Computed values

HSE06+D3(BJ) gives CuCrSi₂Te₆ in R3, no. 146 (remark: another spin order may be lower) a net moment of 1.58 μB per formula unit.
r2SCAN predicts that Zr₅Sc₂B₁₂N in R3̄m, no. 166 has a magnetic moment per formula unit of 0.00 μB.
HSEsol gives GaNi₄Pt₄ in I4/mmm, no. 139 a net magnetic moment of 4.18 μB per formula unit.
r2SCAN+rVV10 predicts that LiGe₂Br₅ in Imm2, no. 44 has a total spin moment of 0.00 μB/formula unit.
optB86b-vdW gives AuCs₃ in Cmcm, no. 63 a net moment of 0.00 μB/formula unit.
r2SCAN+rVV10 predicts that Cd₃Pd(H₂PO₃)₈·4H₂O in P1, no. 1 (remark: the magnetic order is undecided) has a magnetic moment of 2.00 μB per formula unit.
HSE06 gives ReNbBiO₆ in Pc, no. 7 a total spin moment of 0.00 μB per formula unit.
r2SCAN+rVV10 gives N₂H₈TcCl₆ in Fm3̄m, no. 225 a total magnetic moment of 0.00 μB/formula unit.